Computed values

Crystal; Space group; System; Functional; Remark; Result; experimental value
Zr2BC; R-3m; -; DFT (r2SCAN); -; E_f -0.72 eV per atom; -
a-As–Sb–Se (32 at.% As, 16 at.% Sb and 52 at.% Se); -; -; hybrid DFT (HSE06); a learned potential made the glass; calculated band gap (tail states excluded) 1.964 eV; -
monoclinic Nb6C5; C2/m; at T = 600 K; DFT (r2SCAN); -; "cubic anharmonic force as a percentage of the harmonic force at classical thermal displacements 16; four-phonon share of heat-carrying phonon scattering in per cent 22"; -
AuAg; I41/amd; initially I41/amd; BEEF-vdW; -; K_0 95 GPa; -
Zn6S5O; Pm; -; DFT (PBEsol); -; E_f -0.88 eV per atom; -
La2Pd12Si7; P-3; -; DFT (r2SCAN); -; "modulus of elasticity in shear 56.8 GPa; Young's modulus of elasticity 152 GPa; negative ratio of transverse to axial strain 0.34; mass per unit volume 8.57 g/cm3; inverse volume compressibility 154 GPa; A_U 0.39"; -
WO3(001) [P4/nmm] grown on Bi2Te3(0001) [R-3m]; -; -; r²SCAN+rVV10 with HSE06 band edges; -; valence-band offset (WO3 minus Bi2Te3) -2.31 eV; -
Sr2TmBiO6; R-3; -; DFT (r2SCAN); 4f levels left out; "convex hull distance ΔE_hull 13 meV/atom; mass per unit volume 7.37 g/cm3; energy of formation including the spin-orbit interaction -2.658 eV per atom"; -
CaPdBN; P4/nmm; n-type conduction; HSE06 with spin–orbit coupling; -; "peak thermoelectric power factor per relaxation time at room temperature for a thermopower magnitude of 100 μV/K or more 16 ×10¹⁰ W/(m K² s); peak thermoelectric power factor per relaxation time at 600 K for a thermopower magnitude of 100 μV/K or more 62 ×10¹⁰ W/(m K² s)"; -
Mo2Zn3Ga; P63/mmc; -; DFT (r2SCAN); -; "mass per unit volume 9.14 g/cm3; energy relative to competing phases 82 meV/atom; energy of cohesion 3.12 eV per atom; total DOS at the Fermi energy 0.38 per eV per atom"; -
Sc4SeS3Cl4; Fmm2; -; HSE06+D3; -; calculated bandgap energy 2.89 eV; -
α-AgVO3; C2/c; -; DFT (r2SCAN); -; "Ag-projected mean phonon frequency 81 1/cm; V-projected mean phonon frequency 391 1/cm; O-projected mean phonon frequency 407 1/cm"; -
Ca4MgCu; F-43m; -; DFT (r2SCAN); -; "nearest-neighbour Ca–Cu distance 2.99 Å; NN Mg–Mg separation 3.19 Å; nearest-neighbour Ca–Mg distance 3.57 Å"; -
CdCON2H4Cl2; P-1; self-trapped hole; r²SCAN+rVV10; -; "trapping energy 0.77 eV; energy level above the valence band maximum 2.11 eV; strain energy of the distorted lattice 1.34 eV"; -
Fm-3m PtIn2(111) on R-3 MgTiO3(0001); -; -; r²SCAN+rVV10; this method failed a lab check: work of separation; work of interfacial separation 0.76 J/m^2; -
Zr2TiZn2; Cmmm; -; DFT (r2SCAN); -; "absolute value of the nuclear quadrupole coupling constant of titanium 8.87 MHz; highest NQR transition frequency for Ti 1.87 MHz; electric field gradient V_zz at Zn 6.96 ×10²¹ V/m²; EFG asymmetry (Zn) 0.05; absolute value of the nuclear quadrupole coupling constant of zinc 20.5 MHz; highest NQR transition frequency for Zn 6.16 MHz"; -
rock-salt NbC; -; -; DFT (r2SCAN); without LO-TO splitting; highest optical phonon frequency at Γ 512 1/cm; zone-centre TO phonon = 17 THz (zone-centre optical mode, TO and LO not distinguished)
SmPdSn; Pnma; -; DFT (r2SCAN); -; "Sm 5d contribution to N(E_F) in states per eV per Sm atom 0.67; Pd 4d contribution to N(E_F) in states per eV per Pd atom 0.27; Sn 5s contribution to N(E_F) in states per eV per Sn atom 0.028; Sn 5p contribution to N(E_F) in states per eV per Sn atom 0.55"; -
SrMgSn; Pnma; Mg 2p, reference: magnesium, in space group 194; DFT (r2SCAN); -; "binding energy relative to the Fermi level 50.18 eV; ΔBE 0.68 eV; core-level binding energy shift due to initial-state effects 0.35 eV; final-state part of the XPS binding energy shift 0.33 eV"; -
C16H15NOS; P1; -; r²SCAN+rVV10; -; "conduction-band effective mass at 5° to the b direction 2.0 m₀; electron effective mass at 12° from the normal to the bc plane 2.9 m₀"; -
BaCaMgCl6; P-31c; -; hybrid DFT (HSE06); -; calculated bandgap energy 6.94 eV; -
Gd3Al5O12 garnet; -; (100) surface; DFT (r2SCAN); may be polar; E_surf 2.39 J/m^2; -
Co2Sn3; P-3m1; at the lattice parameters of Co2In3; DFT (PBEsol); -; calculated bandgap energy 0.00 eV; -
ullmannite-type PdSbS; -; -; DFT (r2SCAN); -; "nearest-neighbour Sb–S distance 2.49 Å; nearest-neighbour Pd–S distance 2.57 Å"; -
SrAg2GeS2Se2; P1; biaxially strained by -1% in the (010) plane; DFT (PBEsol); -; "strain energy 0.830 meV/atom; direction-averaged in-plane stress σ_ip (positive for tension) -0.540 GPa"; -
Zr3GeAs2; Immm; -; DFT (r2SCAN); -; "stiffness matrix element C44 45.0 GPa; stiffness matrix element C55 127 GPa; stiffness matrix element C66 45.0 GPa"; -
AgGaGeO4; I-4; -; DFT (r2SCAN); -; "convex hull distance ΔE_hull 67 meV/atom; energy of cohesion 4.52 eV per atom; mass per unit volume 5.06 g/cm3"; -
BaSrSTe; R3m; -; PET-MAD-S 1.6 (machine-learned potential); -; lowest optical-branch frequency at the BZ center (negative for an imaginary mode) 81.64 1/cm; -
ScHf3C2S2; P3m1; -; DFT (r2SCAN); -; cell volume per atom 15.0 A^3/atom; -
CaCoRu2B2; Cmmm; -; DFT (r2SCAN); -; highest spin moment in any atom-centred sphere 1.60 μ_B; -
Na2YScS4; P-3m1; -; PET-OMat-S (machine-learned potential); -; "lowest optical-branch frequency at the BZ center (negative for an imaginary mode) 38.64 1/cm; lattice thermal conductivity at room temperature, averaged over x, y and z 3.372 W m-1 K-1; phonon thermal conductivity perpendicular to the c-axis at room temperature 4.369 W m-1 K-1; phonon thermal conductivity along the c-axis at room temperature 1.379 W m-1 K-1; κ_l,avg (300 K, no isotope scattering) 3.380 W m-1 K-1"; -
ScHCl; R-3m; -; r²SCAN+rVV10; -; "stiffness matrix element C11 121 GPa; stiffness matrix element C12 41.4 GPa; stiffness matrix element C13 11.6 GPa; stiffness matrix element C33 46.7 GPa; stiffness matrix element C44 11.4 GPa; stiffness matrix element C14 4.7 GPa"; -